Computed values

With DFT (PBEsol), we obtain for PdCoSi4 (P4/mmm) a cell volume V (Z = 1) of 83.78 Å³ and a volume per atom of 13.96 Å³.
With DFT (PBE), we obtain for TaAl (P-6m2) a unit cell volume of 34.55 Å³ and a number of atoms in the cell of 2.
With r2SCAN meta-GGA, we obtain for Au6ZnAl (I4/mmm) a conventional cell volume of 266.2 Å³ and a number of atoms in the cell of 16.
With PET-OMat-S (machine-learned potential), we obtain for Li2PbNP (P4/mmm) a unit-cell volume of 78.14 Å³, a number of formula units Z of 1 and a volume per atom of 15.63 Å³.
With r2SCAN+D3(BJ), we obtain for CsCl-type AgMg a volume of the unit cell (2 atoms) of 35.12 Å³.
Calculations on La4Pd12Sn (Im-3m) with r2SCAN meta-GGA yield a volume of the conventional unit cell of 657.9 Å³ and a number of atoms in the cell of 34.
Calculations on Mo5IrAl2 (P-4m2) with r2SCAN+SOC yield a unit cell volume (8 atoms) of 120.2 Å³.
With r2SCAN meta-GGA, we obtain for La4In2O (I4/mmm) a volume of the unit cell (Z = 2) of 424.1 Å³.